Calculated properties

Ag<sub>2</sub>CdGeO<sub>4</sub> (Pmn2<sub>1</sub>), wavelength: 1000; HSE06 with independent particles; absorption coefficient at 1000 nm on HSE06's bands 0 per μm; electronic permittivity by independent particles on HSE06's bands 3.91